Hg2 Se1 Te1 (P3m1, No. 156)
functional: Stillinger-Weber (force field)
cell volume: 123.4 Å³
number of formula units Z: 1

I6 Sr2 Zn1 (Pc, No. 7)
functional: DFT (r2SCAN)
cell volume (18 atoms): 743.8 Å³

Ge1 Ni2 Pd1 Pt1 Si3 (Pm, No. 6)
functional: MACE-MPA-0 (machine-learned potential)
cell volume: 111.1 Å³
number of formula units Z: 1
volume per atom: 13.89 Å³

Se4 Ti1 Zr1 (P2/m, No. 10)
functional: r2SCAN+rVV10
cell volume: 143.0 Å³
number of formula units Z: 1